Simulation summary

r2SCAN with HSE06 band edges predicts that the crystalline TiWN$_{2}$/amorphous HfO$_{2}$ interface (remark: a learned potential made the glass; doubtful) has a p-type barrier height of 4.351 eV. r2SCAN+rVV10 with HSE06 band edges gives Pm$\bar{3}$m TmTl(100) on top of C2/c BiVO$_{4}$(010) (remark: this method failed a lab check: a barrier's change between two metals on one substrate; 4f levels left out) a p-type barrier height of 2.93 eV. r2SCAN+rVV10 with HSE06 band edges predicts that I4/mcm Ni$_{2}$B(110) on top of Cmcm TlI(010) (remark: this method failed a lab check: a barrier's change between two metals on one substrate) has a p-type barrier height of 1.57 eV. r2SCAN with hybrid band edges predicts that amorphous Nb0.8Ba0.2O1.6N0.4 on 4H-SiC (remark: a learned potential made the glass) has a valence-band offset (4H-SiC minus Nb$_{0.8}$Ba$_{0.2}$O$_{1.6}$N$_{0.4}$) of 1.557 eV. r2SCAN with HSE06 band edges gives Ca3Mn on amorphous SiO2 (remark: a learned potential made the glass; doubtful) a p-type barrier height of 6.233 eV. r2SCAN with HSE06 band edges predicts that the largely disordered Ba$_{3}$W/amorphous HfO$_{2}$ interface, with 4.5 O/nm² at the interface (remark: a learned potential made the glass; doubtful) has a p-type barrier height of 4.718 eV. r2SCAN with HSE06 band edges gives the Ru$_{3}$Ga/amorphous HfO$_{2}$ interface (remark: a learned potential made the glass; doubtful) a p-type barrier height of 3.548 eV. r2SCAN+rVV10 with HSE06 band edges predicts that Pmmn CuTe(001) on top of I4/mmm Bi$_{2}$O$_{2}$Se(101) (remark: this method failed a lab check: a barrier's change between two metals on one substrate) has a p-type barrier height of 0.308 eV. r2SCAN with hybrid band edges predicts that amorphous Al$_{0.6}$Pr$_{0.4}$O$_{1.5}$ on a 4H-SiC substrate (remark: a learned potential made the glass; 4f levels left out) has a valence-band offset (4H-SiC minus Al$_{0.6}$Pr$_{0.4}$O$_{1.5}$) of 2.334 eV. r2SCAN with HSE06 band edges gives largely disordered Al3Pt on amorphous HfO2 with 4.5 O/nm² between them (remark: a learned potential made the glass; doubtful) a p-type barrier height of 4.491 eV. r2SCAN with HSE06 band edges gives the Sr$_{3}$Sb/amorphous SiO$_{2}$ interface (remark: a learned potential made the glass; doubtful) a p-type barrier height of 6.45 eV. r2SCAN with HSE06 band edges gives the crystalline HfN/amorphous HfO$_{2}$ interface (remark: a learned potential made the glass; doubtful) a p-type barrier height of 2.912 eV. r2SCAN with HSE06 band edges predicts that largely disordered LaOs on amorphous HfO2 with 7 O/nm² between them (remark: a learned potential made the glass; doubtful) has a p-type barrier height of 4.365 eV. r2SCAN with hybrid band edges predicts that amorphous TiO$_{2}$ on a GaP substrate (remark: a learned potential made the glass; this method failed its lab check) has a valence-band offset (GaP minus TiO$_{2}$) of 2.441 eV. r2SCAN with HSE06 band edges predicts that the Ca$_{3}$Ta/amorphous SiO$_{2}$ interface (remark: a learned potential made the glass; doubtful) has a p-type barrier height of 6.269 eV. r2SCAN with HSE06 band edges predicts that the crystalline NbZrC$_{2}$/amorphous HfO$_{2}$ interface (remark: a learned potential made the glass; doubtful) has a p-type barrier height of 3.889 eV.